Formula  Space group  Theory  Result
BaFe$_2$SnO$_6$  P4/mmm  GGA-PBEsol  volume of the unit cell 112.3 Å³; number of formula units Z 1; volume per atom 11.23 Å³
TiHfO4  F-43m  GGA-PBE  volume of the unit cell 666.0 Å³; number of formula units Z 4
Sn3Si2  Cm  r²SCAN  volume of the unit cell (20 atoms) 573.8 Å³; volume per atom 28.69 Å³
Cd2VAsO7  C2/m  DFT-LDA  volume of the unit cell 592.3 Å³; number of atoms in the cell 44
AgBi$_2$Te$_4$  C2/m  r²SCAN  volume of the unit cell (84 atoms) 2757 Å³
arsenic  Pm$\bar{3}$m  SevenNet-l3i5 (machine-learned potential)  volume of the unit cell (1 atom) 20.28 Å³
Au$_2$ZnGeSe$_4$  I$\bar{4}$  HSE  volume of the unit cell 392.6 Å³; number of formula units Z 2; volume per atom 24.54 Å³
CuGa  P4/mmm  r²SCAN  volume of the unit cell (2 atoms) 26.91 Å³; volume per atom 13.45 Å³
NaLi$_2$TlCl$_6$  R3  r²SCAN  volume of the unit cell (hexagonal axes) 678.6 Å³; number of formula units Z 3
NaZnP  P4/nmm  SevenNet-l3i5+D3(BJ) (machine-learned potential)  volume of the unit cell 108.5 Å³; number of formula units Z 2; volume per atom 18.08 Å³
PbZnUO$_5$  C2/c  r²SCAN  volume of the unit cell (32 atoms) 502.4 Å³; volume per atom 15.70 Å³
Ni$_5$Al$_3$  Cmmm  r²SCAN  volume of the unit cell (Z = 2) 181.4 Å³
Heusler ScPd$_2$Al  Fm$\bar{3}$m  DFT-LDA  volume of the unit cell 243.8 Å³; number of atoms in the cell 16
HfNi$_4$Au  F$\bar{4}$3m  OFR2  volume of the unit cell (Z = 4) 303.4 Å³
AlB2-type tungsten diboride  -  GGA-PBEsol  volume of the unit cell (Z = 1) 26.04 Å³
HgPtCl$_6$  C2/m  rVV10  volume of the unit cell 399.2 Å³; number of atoms in the cell 16; volume per atom 24.95 Å³
ZrRuIr6  P4/mmm  SCAN  volume of the unit cell (8 atoms) 114.4 Å³
La$_4$YON$_4$  I4/m  r²SCAN+rVV10  volume of the unit cell (20 atoms) 347.6 Å³
Fr$_3$TeSe  P$\bar{6}$  GGA-PBEsol  volume of the unit cell 481.2 Å³; number of atoms in the cell 10
tungsten mononitride  Pnma  OFR2  volume of the unit cell 81.09 Å³; number of formula units Z 4
NaCs2SbCl6 double perovskite  -  GGA-PBEsol  volume of the unit cell 1229 Å³; number of atoms in the cell 40
potassium monophosphide  P2$_1$2$_1$2$_1$  HSE  volume of the unit cell (16 atoms) 452.0 Å³; volume per atom 28.25 Å³
AuZr$_2$  I4/mmm  GGA-PBE  volume of the unit cell 127.8 Å³; number of formula units Z 2
Ag$_2$CuSn$_2$  C2/m  GGA-PBEsol  volume of the unit cell (Z = 2) 189.5 Å³; volume per atom 18.95 Å³